| crystal | symmetry | system | functional | remark | result |
|---|---|---|---|---|---|
| In3AlAs4 | P-43m | As vacancy | r²SCAN+rVV10 with HSE06 band edges | further charges may be stable | no-phonon line energy for hole trapping by the defect in charge state -1 0.76 eV; relaxation energy for hole capture in charge state -1 0.38 eV; ⟨ħω⟩ (h⁺ capture, initial q = -1) 12 meV; lower-bound estimate of the Huang–Rhys parameter S for hole trapping in charge state -1 30.8; classical nonradiative hole-trapping barrier (defect charge -1 before capture) 0.10 eV; Eem (radiative h⁺ capture, initial charge -1) 0.38 eV |
| Ag3UO4 | #139 | - | TASK | doubtful | computed energy band gap 0.0 eV |
| FrNaCl2 | #129 | - | r²SCAN+rVV10 | - | principal EFG component Vzz at the Fr site 3.24 ×10²¹ V/m²; asymmetry parameter of the electric field gradient at Fr 0.00; principal EFG component Vzz at the Na site 0.142 ×10²¹ V/m²; asymmetry parameter of the electric field gradient at Na 0.00; Na NQCC (absolute value) 0.356 MHz; position of the highest-frequency peak in the sodium NQR spectrum 0.178 MHz |
| Co2Au3In2Bi | #25 | - | PBEsol | - | total magnetic moment per atom 0.4 μB/atom |
| NaAg2ScCl6 | #146 | - | r2SCAN | - | E_f -1.7 eV per atom |
| La3Ir2B2N3 | #139 | - | r2SCAN | - | intrinsic resistivity at 300 K 39 μΩ-cm |
| Ga4SiO8 | #12 | interstitial Si, in the growth environment that most promotes this defect | r²SCAN with HSE06 band edges | - | formation energy at the VBM for charge state +1 1.80 eV; formation energy at the VBM for charge state 0 5.38 eV; formation energy at the VBM for charge state -1 9.97 eV |
| CeCdN2 | #156 | (01-11) face | r2SCAN | may be polar | γ_surf 1.0 J/m² |
| Sr2CuSbP | #36 | - | r²SCAN+rVV10 | - | Bader partial charge averaged over Sr sites 1.41 e; Bader partial charge averaged over Cu sites -0.10 e; Bader partial charge averaged over Sb sites -1.32 e; Bader partial charge averaged over P sites -1.40 e |
| Sr10Fe5WMo4O30 | #2 | neutral O vacancy defect, under oxygen-rich conditions | r²SCAN+U | - | E_form 4.2 eV |
| Cr6O11 | #2 | - | r²SCAN+U+rVV10 | - | ρ 4.98 g/cc; energy above the convex hull of competing phases 14 meV atom⁻¹; N(EF) 0.27 per eV per atom |
| MgGa2Se2Te2 | #1 | - | r²SCAN+D4 | - | E_f -0.7 eV per atom |